Q: What does HSE06 give for PtPd5GeSi2 in Amm2, no. 38?
A: The cell volume (Z = 2) is 260.4 Å³ and the volume per atom is 14.46 Å³.

Q: What does LDA give for LaRuCrSi2 in I-4m2, no. 119?
A: The cell volume (Z = 2) is 168.7 Å³.

Q: What does PBEsol give for LiCaMgSiN3 in C2/m, no. 12?
A: The cell volume is 322.8 Å³ and the number of formula units Z is 4.

Task: estimate the AM05 result for Ba8Pb2AsP in Amm2, no. 38.
Answer: cell volume 954.7 Å³ and number of atoms in the cell 24

Q: What does r2SCAN give for Dy2CO in C2/c, no. 15?
A: The cell volume is 485.1 Å³ and the number of formula units Z is 8.

Q: What does SevenNet-l3i5 (machine-learned potential) give for ZrTa3Si8 in Amm2?
A: The cell volume (24 atoms) is 371.5 Å³ and the volume per atom is 15.48 Å³.

Q: What does BEEF-vdW give for TaHfSi2P2 in P4mm, no. 99?
A: The cell volume (Z = 1) is 95.48 Å³ and the volume per atom is 15.91 Å³.

Task: estimate the PBEsol result for Cs2CdGeTe4 in I-42m, no. 121.
Answer: cell volume (16 atoms) 590.4 Å³

Task: estimate the MACE-MPA-0 (machine-learned potential) result for Ca2Ir3Pb in R-3m, no. 166.
Answer: cell volume (hexagonal axes, 18 atoms) 360.5 Å³

Task: estimate the r2SCAN result for SnO2 in P42/nmc, no. 137.
Answer: cell volume 68.61 Å³ and number of atoms in the cell 6

Task: estimate the HISS result for GaSc4N5 in I-4.
Answer: cell volume 273.2 Å³ and number of formula units Z 2

Q: What does PET-OMat-S (machine-learned potential) give for Sn2Zn2S3Se in P3m1, no. 156?
A: The cell volume (8 atoms) is 224.5 Å³.